DFT results

* Y2Fe9S8 in C2/m: r²SCAN crystal density 4.92 g/cm^3, energy relative to competing phases 211 meV atom⁻¹, E$_{coh}$ 4.60 eV/atom, total density of states (TDOS) at E$_F$ 0.24 per eV per atom